Crystal  Symmetry  System  experimental value  Method  Remark  Result
Ca2Pt5Si2  P4/mmm  -  -  DFT-r2SCAN  -  states at Fermi level with spin-orbit coupling 0.33 per eV per atom; cohesive energy with spin-orbit coupling 5.29 eV/atom
orthorhombic NbCo2Ir  Cmcm, #63  -  -  r²SCAN + spin-orbit coupling  -  orbital moments (spins along b, Co) 0.062 μB
NbAu4  I4/mmm  -  -  DFT-r2SCAN  -  volume 17.5 Å³ per atom
tetragonal Mg2Rh2Ge  P4/mbm, #127  -  -  DFT-r2SCAN  -  colour CIELAB (L*) 76; colour CIELAB (a*) 0.00; colour CIELAB (b*) 2; colour CIELAB (C*) 2
F-43m CdS(110) on Fm-3m PbS(110), fit 2  -  -  -  r²SCAN+rVV10  -  work of separation 0.883 J/m²; shortest distance across 2.57 Å; interface dipole 0.691 eV
tetragonal KInTe2  I4/mcm, #140  -  -  DFT-HSE06  -  formation energy -0.84 eV per atom
hexagonal YbRu3B2 (0001) surface  P6/mmm, #191  outermost layer YbB2, subsurface 3 Ru and, on the other side, outermost layer 3 Ru, subsurface YbB2  -  DFT-r2SCAN  -  mean surface energy 2.58 J/m²; mean tensile surface stress averaged over directions -0.2 N/m
rhombohedral Fe3Pt  R-3m, #166  -  Fe3Pt (Cu3Au (L1_2) type, ordered, Pm-3m): saturation moment per atom 2.2 μB (extrapolated to 0 K, magnetization)  r²SCAN + spin-orbit coupling  -  spin magnetisation 2.04 T
monoclinic CuP3O8  C2/m, #12  conduction electrons  -  HSE06 + spin-orbit coupling  -  highest power factor over relaxation time (300 K) 6.3 ×10¹⁰ W/(m K² s); highest power factor over relaxation time (600 K) 18 ×10¹⁰ W/(m K² s); highest power factor over relaxation time (900 K) 31 ×10¹⁰ W/(m K² s)
rhombohedral BaSb2B2O7  R32, #155  p-type conduction  -  HSE06 + spin-orbit coupling  -  Seebeck coefficient at 300 K (doping 1e+18 per cm³) 520 μV/K; Seebeck coefficient at 300 K (doping 1e+19 per cm³) 324 μV/K; Seebeck coefficient at 300 K (doping 1e+20 per cm³) 145 μV/K; Seebeck coefficient at 300 K (doping 1e+21 per cm³) 38 μV/K
monoclinic MgTi23O40  Cm, #8  -  -  r²SCAN+U  -  nearest neighbours (Ti–O) 1.79 Å; nearest neighbours (Mg–O) 2.00 Å
orthorhombic Y3GaC  Imma, #74  -  -  DFT-r2SCAN  metallic, and in good metals electrons carry most of the heat  bulk over shear modulus 1.38; longitudinal sound speed 5.65 km/s; transverse sound speed 3.43 km/s; mean sound speed 3.79 km/s; Debye temperature 398 K; minimum lattice thermal conductivity 0.87 W/(m K)
orthorhombic SnSbAs  Imm2, #44  -  -  r²SCAN+rVV10  -  states at the Fermi level per eV per atom of its element (Sn 5s) 0.11; states at the Fermi level per eV per atom of its element (Sn 5p) 0.19; states at the Fermi level per eV per atom of its element (Sb 5s) 0.038; states at the Fermi level per eV per atom of its element (Sb 5p) 0.25; states at the Fermi level per eV per atom of its element (As 4s) 0.041; states at the Fermi level per eV per atom of its element (As 4p) 0.21
monoclinic PbMgBr4  P2/m, #10  -  -  r²SCAN+rVV10  -  nearest neighbours (Mg–Br) 2.70 Å; nearest neighbours (Pb–Br) 3.01 Å
trigonal LaRuSbO6  P312, #149  -  -  DFT-r2SCAN  -  electron density of states mass 7.9 m_e; effective density of conduction states at 300 K 5.5e+20 per cm³; distance to the next conduction band of its spin 0.17 eV; hole mass 3.6 m_e; hole density of states mass 5.9 m_e; effective density of valence states at 300 K 3.6e+20 per cm³
tetragonal Ag2InGaSe4  I-4, #82  at 300 K  -  r²SCAN+rVV10  -  lattice thermal conductivity within one 100 nm grain (a) 0.50 W/(m K); lattice thermal conductivity within one 100 nm grain (b) 0.50 W/(m K); lattice thermal conductivity within one 100 nm grain (c) 0.44 W/(m K)